1. Rb₄LiNp₃S₈ (R-3m, #166): r2SCAN+rVV10 average volume per atom 27 Å³ per atom
2. Ba₂RhNbO₆ (Fm-3m, #225): r2SCAN average volume per atom 13 Å³ per atom